Computed values

## Be$_{8}$Na$_{5}$KO$_{11}$ in No. 2
r2SCAN results
principal EFG component V$_{zz}$ at the K site: 3.09 ×10²¹ V/m²
electric field gradient asymmetry η at the potassium nucleus: 0.59
abs(C$_{Q}$) for K: 4.51 MHz
max. NQR freq. (K): 2.38 MHz

## ZnCuAgF$_{6}$ in No. 15
r²SCAN+U results
principal EFG component V$_{zz}$ at the Ag site: -16.6 ×10²¹ V/m²
electric field gradient asymmetry η at the silver nucleus: 0.80
principal EFG component V$_{zz}$ at the Cu site: -23.4 ×10²¹ V/m²
electric field gradient asymmetry η at the copper nucleus: 0.02
abs(C$_{Q}$) for Cu: 124 MHz
max. NQR freq. (Cu): 62.2 MHz

## Al$_{3}$Nb$_{2}$Ti$_{3}$ in No. 71
r2SCAN results
principal EFG component V$_{zz}$ at the Nb site: 1.45 ×10²¹ V/m²
electric field gradient asymmetry η at the niobium nucleus: 0.50
abs(C$_{Q}$) for Nb: 11.2 MHz
max. NQR freq. (Nb): 1.83 MHz

## BiSnGa$_{4}$ in No. 216
r2SCAN results
principal EFG component V$_{zz}$ at the Ga site: -2.42 ×10²¹ V/m²
electric field gradient asymmetry η at the gallium nucleus: 0.00
abs(C$_{Q}$) for Ga: 10.0 MHz
max. NQR freq. (Ga): 5.01 MHz
principal EFG component V$_{zz}$ at the Sn site: 0.00 ×10²¹ V/m²
principal EFG component V$_{zz}$ at the Bi site: 0.00 ×10²¹ V/m²

## RbNa2SbS4 in I-42m
r²SCAN+rVV10 results
principal EFG component V$_{zz}$ at the Rb site: -1.26 ×10²¹ V/m²
electric field gradient asymmetry η at the rubidium nucleus: 0.00
abs(C$_{Q}$) for Rb: 4.07 MHz
max. NQR freq. (Rb): 2.04 MHz
principal EFG component V$_{zz}$ at the Na site: 1.49 ×10²¹ V/m²
electric field gradient asymmetry η at the sodium nucleus: 0.00

## Rh$_{5}$CrSc$_{2}$B$_{2}$ in No. 127
r2SCAN results
principal EFG component V$_{zz}$ at the Sc site: 1.75 ×10²¹ V/m²
electric field gradient asymmetry η at the scandium nucleus: 0.66
abs(C$_{Q}$) for Sc: 9.32 MHz
max. NQR freq. (Sc): 1.90 MHz
principal EFG component V$_{zz}$ at the Cr site: 2.98 ×10²¹ V/m²
electric field gradient asymmetry η at the chromium nucleus: 0.04

## double perovskite TmSr$_{2}$SbO$_{6}$
r2SCAN results
principal EFG component V$_{zz}$ at the Sr site: -4.49 ×10²¹ V/m²
electric field gradient asymmetry η at the strontium nucleus: 0.52
abs(C$_{Q}$) for Sr: 33.1 MHz
max. NQR freq. (Sr): 5.39 MHz
principal EFG component V$_{zz}$ at the Sb site: 0.71 ×10²¹ V/m²
electric field gradient asymmetry η at the antimony nucleus: 0.79

## SnHg$_{2}$Cs$_{2}$I$_{4}$ in No. 139
r²SCAN+rVV10 results
principal EFG component V$_{zz}$ at the I site: 24.7 ×10²¹ V/m²
electric field gradient asymmetry η at the iodine nucleus: 0.09
abs(C$_{Q}$) for I: 410 MHz
max. NQR freq. (I): 123 MHz

## AlCo$_{8}$ in No. 139
r2SCAN results
principal EFG component V$_{zz}$ at the Al site: -0.09 ×10²¹ V/m²
electric field gradient asymmetry η at the aluminum nucleus: 0.00
abs(C$_{Q}$) for Al: 0.313 MHz
max. NQR freq. (Al): 0.094 MHz

## Mn$_{4}$MoV$_{5}$ in No. 123
r2SCAN results
principal EFG component V$_{zz}$ at the Mo site: 6.27 ×10²¹ V/m²
electric field gradient asymmetry η at the molybdenum nucleus: 0.00
abs(C$_{Q}$) for Mo: 3.33 MHz
max. NQR freq. (Mo): 1.00 MHz

## YGdO$_{2}$Br$_{2}$ in No. 99
r²SCAN+rVV10 results
principal EFG component V$_{zz}$ at the O site: 0.86 ×10²¹ V/m²
electric field gradient asymmetry η at the oxygen nucleus: 0.30
abs(C$_{Q}$) for O: 0.535 MHz
max. NQR freq. (O): 0.158 MHz

## MgAgI$_{3}$ in No. 162
r²SCAN+rVV10 results
principal EFG component V$_{zz}$ at the Ag site: 14.5 ×10²¹ V/m²
electric field gradient asymmetry η at the silver nucleus: 0.00
principal EFG component V$_{zz}$ at the Mg site: -0.027 ×10²¹ V/m²
electric field gradient asymmetry η at the magnesium nucleus: 0.00
abs(C$_{Q}$) for Mg: 0.132 MHz
max. NQR freq. (Mg): 0.040 MHz